Task: estimate the PET-OMAD-S (machine-learned potential) result for monoclinic Mg₆S₅Se in C2/m, #12.
Answer: min. optical phonon freq. at Γ (imag. as negative) 119.7 cm⁻¹

Q: What does G₀W₀@r2SCAN give for triclinic Sr₂La₂MgTi₃O₁₂ in P1, #1 (remark: or more)?
A: The electron effective mass m* from one-shot GW along the axis of largest mass is 50 mₑ.

Task: estimate the a learned potential result for Si-Sc-O-N glass (cation ratio Si:Sc = 71:29, N/(N+O) = 0.18).
Answer: density 2.790 g cm⁻³, number density 76.175 atoms/nm³ and coordination number averaged over all cations 4.462

Task: estimate the HSE06 result for rhombohedral zinc manganese titanium oxide (ZnMnTi₂O₆) in R3, #146.
Answer: calculated E_g^dir 3.43 eV

Q: What does r²SCAN give for monoclinic Ba₂Au₆GeSi in C2/m, #12?
A: The modulus of rigidity is 17.4 GPa, the Young modulus is 48.1 GPa, the Poisson ratio is 0.38, the density is 10.8 g cm⁻³, the hydrostatic bulk modulus is 69.4 GPa and the universal anisotropy is 2.0.

Q: What does r2SCAN with HSE06 band edges give for Li on Zn's site in LaZnSbO in P4/nmm (in the growth that favours it most) (remark: Its formation energy is below zero at every Fermi level, so either the crystal takes up this defect in bulk, or a competing phase that would limit it isn't listed)?
A: The midgap formation energy is -0.42 eV.

Q: What does r2SCAN shifted to the HSE06 gap with spin–orbit coupling give for monoclinic Li(NH₃)At in P2₁, #4?
A: The energy at which direct absorption first reaches 1 per micrometre is 3.48 eV, the calculated absorption onset relative to the band gap is 0.06 eV, the energy at which direct absorption first reaches 10 per micrometre is 4.46 eV, the optical absorption coefficient for vertical transitions at a wavelength of 589 nm is 0.00 per μm and the η_max of an ideal 0.5 μm thick solar cell (direct transitions only) is 1.4 %.

Q: What does PET-OMat-S (machine-learned potential) give for trigonal Cu₃Sc₃SeS₅ in P31m, #157 (on the lattice of Cu3Al3SeS5)?
A: The min. optical phonon freq. at Γ (imag. as negative) is -52.30 cm⁻¹.

Task: estimate the r²SCAN result for monoclinic intermetallic ScMnZn₁₁ in C2/m, #12.
Answer: cell volume per atom 14.8 Å^3/atom

Task: estimate the r2SCAN+rVV10 result for silicon-boron-carbon glass (18 at.% Si, 18 at.% B and 64 at.% C, ρ = 2.051 g/cm³) (remark: a learned potential made the glass).
Answer: Young modulus 168.763 GPa, average coordination number Z 3.352, bond length (mean) 1.686 Å, formation energy relative to the pure elements 0.472 eV/atom and P -4.054 GPa

Task: estimate the HSE06 with spin–orbit coupling result for electron transport in cubic barium hafnium zirconium sulfide (Ba₂HfZrS₆) in Fm3̄m, #225.
Answer: thermopower S with 1e+18 carriers/cm³ at room temperature -456 μV/K, thermopower S with 1e+19 carriers/cm³ at room temperature -266 μV/K, thermopower S with 1e+20 carriers/cm³ at room temperature -118 μV/K and thermopower S with 1e+21 carriers/cm³ at room temperature -35 μV/K

Q: What does r²SCAN give for orthorhombic intermetallic Hf₄MnRu₃ in Pmmm, #47?
A: The resistivity × MFP, worst axis is 21.3 ×10⁻¹⁶ Ω m² and the current spin polarisation P is 3 %.

Task: estimate the LDA result for orthorhombic intermetallic PtPdNi₂ in Cmmm, #65.
Answer: net magnetic moment μ 0.51 μB per atom

Task: estimate the HSE06 result for the (11-23) surface of SmFe3(BO3)4 in R32 (ending in O over 2 O, O and Sm, from the bulk band edges) (remark: 4f levels left out).
Answer: surface ionisation energy 7.85 eV

Q: What does r2SCAN+rVV10 give for orthorhombic potassium silver antimonide (K₂AgSb) in Cmcm, #63?
A: The electric field gradient V_zz at Sb is -9.27 ×10²¹ V/m², the Sb-site field-gradient asymmetry parameter is 0.77, the magnitude of the Sb quadrupole coupling constant is 122 MHz and the highest NQR transition frequency for Sb is 33.4 MHz.

Task: estimate the r²SCAN result for tetragonal ZrNbCuSi₂As₂ in P4/nmm, #129 (spin-orbit: if heavy).
Answer: electrical resistivity due to phonon scattering at room temperature in the direction of highest conductivity (r²SCAN plus any spin-orbit coupling correction) 38.75 uOhm cm, r2SCAN electrical resistivity anisotropy ratio (max/min, including any SOC correction) 3.96, electrical resistivity due to phonon scattering at 77 K in the Ziman approximation, using r2SCAN with any correction for spin-orbit interaction 5.61 uOhm cm, r2SCAN phonon-limited temperature coefficient of resistivity α at room temperature with any correction for spin-orbit coupling 0.393 % per K, Drude transport lifetime τ_tr at room temperature 13.3 fs and r2SCAN plasma frequency 2.67 eV